{"compound": "cubic MnNiSn", "space_group": "F-43m", "method": "r2SCAN+rVV10", "volume of the unit cell (12 atoms) [Å³]": 202.4, "volume per atom [Å³]": 16.87}
{"compound": "TiO2", "space_group": "P3221", "method": "rigid-ion Morse (force field)", "volume of the unit cell (Z = 3) [Å³]": 172.7}
{"compound": "rhombohedral CaSc₂Zr₁₀C₈O₈", "space_group": "R-3m", "method": "r²SCAN", "volume of the unit cell (hexagonal axes) [Å³]": 1232, "number of formula units Z": 3}
{"compound": "tetragonal IrNiSi₄", "space_group": "P4/mmm", "method": "PBEsol", "volume of the unit cell (Z = 1) [Å³]": 84.59}
{"compound": "rhombohedral Sr₄MgTe₅", "space_group": "R-3m", "method": "PBEsol", "volume of the unit cell (hexagonal axes, Z = 3) [Å³]": 1015}
{"compound": "Pr2WN4", "space_group": "Fd-3m", "method": "r²SCAN", "volume of the unit cell [Å³]": 897.7, "number of formula units Z": 8, "volume per atom [Å³]": 16.03}
{"compound": "Ni2CuSn", "space_group": "Pmmn", "method": "PBEsol", "volume of the unit cell (Z = 2) [Å³]": 102.4, "volume per atom [Å³]": 12.80}
{"compound": "Ca2BeN2", "space_group": "I4/mmm", "method": "PBEsol", "volume of the unit cell [Å³]": 141.7, "number of atoms in the cell": 10}
{"compound": "TlBSe3", "space_group": "Cc", "method": "r2SCAN+rVV10", "volume of the unit cell (Z = 4) [Å³]": 480.6}
{"compound": "orthorhombic SrPd₂Al", "space_group": "Pmmn", "method": "r²SCAN", "volume of the unit cell [Å³]": 177.3, "number of formula units Z": 2}
{"compound": "tetragonal PtCdPb", "space_group": "P-42m", "method": "SevenNet-l3i5 (machine-learned potential)", "volume of the unit cell [Å³]": 296.5, "number of atoms in the cell": 12}
{"compound": "monoclinic LaGdCu₂O₄", "space_group": "C2/m", "method": "SevenNet-0 (machine-learned potential)", "volume of the unit cell (Z = 2) [Å³]": 276.9}
{"compound": "tetragonal NbOF₂", "space_group": "P4/mmm", "method": "r²SCAN", "volume of the unit cell [Å³]": 64.07, "number of atoms in the cell": 4, "volume per atom [Å³]": 16.02}
{"compound": "NbBe3", "space_group": "P63/mmc", "method": "r²SCAN", "volume of the unit cell [Å³]": 84.80, "number of atoms in the cell": 8}
{"compound": "CsZn4P2As", "space_group": "P4/mmm", "method": "PBEsol", "volume of the unit cell (Z = 1) [Å³]": 171.3, "volume per atom [Å³]": 21.41}
{"compound": "trigonal SrScAu₂Ga₂", "space_group": "P-3m1", "method": "r2SCAN+SOC", "volume of the unit cell (6 atoms) [Å³]": 129.0}
{"compound": "MgHgTe2", "space_group": "P-4m2", "method": "LDA", "volume of the unit cell [Å³]": 131.6, "number of atoms in the cell": 4}
{"compound": "BiSb3Te6", "space_group": "R3m", "method": "PBE+D3(BJ)", "volume of the unit cell (hexagonal axes, 30 atoms) [Å³]": 959.5, "volume per atom [Å³]": 31.98}
{"compound": "cubic Cs₂NaAlF₆", "space_group": "Fm-3m", "method": "HSE06", "volume of the unit cell (40 atoms) [Å³]": 651.6}
{"compound": "orthorhombic MnFe₂Ni₃", "space_group": "Pmmm", "method": "MEAM (force field)", "volume of the unit cell [Å³]": 69.40, "number of formula units Z": 1}
{"compound": "BiVO2(SeO3)2", "space_group": "P21/c", "method": "AM05", "volume of the unit cell (96 atoms) [Å³]": 1357, "volume per atom [Å³]": 14.14}
{"compound": "tetragonal MnFe₁₁Pt₄Pd₂Ni₂", "space_group": "I4mm", "method": "r²SCAN", "volume of the unit cell [Å³]": 524.6, "number of formula units Z": 2, "volume per atom [Å³]": 13.12}
{"compound": "monoclinic Ta₄NbW", "space_group": "C2/m", "method": "r2SCAN+D3(BJ)", "volume of the unit cell [Å³]": 208.6, "number of atoms in the cell": 12}
{"compound": "tetragonal Li₄SrS₂Br₂", "space_group": "P4/mmm", "method": "PBE", "volume of the unit cell (Z = 1) [Å³]": 215.0}
{"compound": "monoclinic Pt₂IBr₂Cl₃", "space_group": "Cc", "method": "PBEsol", "volume of the unit cell [Å³]": 846.6, "number of formula units Z": 4}
{"compound": "hexagonal CoNiPt₂", "space_group": "P-6m2", "method": "PBEsol", "volume of the unit cell [Å³]": 104.6, "number of formula units Z": 2}
{"compound": "orthorhombic perovskite BaTiO₃", "method": "SevenNet-l3i5+D3(BJ) (machine-learned potential)", "volume of the unit cell (Z = 2) [Å³]": 131.3, "volume per atom [Å³]": 13.13}
{"compound": "hexagonal LaNiGe", "space_group": "P-6m2", "method": "HSE06", "volume of the unit cell (Z = 1) [Å³]": 63.74}
{"compound": "hexagonal La₂O₂S", "space_group": "P-3m1", "method": "PBEsol", "volume of the unit cell (5 atoms) [Å³]": 95.96}
{"compound": "monoclinic IrCu₃Al₈", "space_group": "C2", "method": "MACE-MPA-0 (machine-learned potential)", "volume of the unit cell (24 atoms) [Å³]": 363.9, "volume per atom [Å³]": 15.16}
{"compound": "hexagonal NaScCdH₆", "space_group": "P-6", "method": "PBEsol", "volume of the unit cell [Å³]": 87.03, "number of formula units Z": 1}
{"compound": "orthorhombic LaSc₃Ga₄", "space_group": "Pmma", "method": "r²SCAN", "volume of the unit cell (16 atoms) [Å³]": 331.5, "volume per atom [Å³]": 20.72}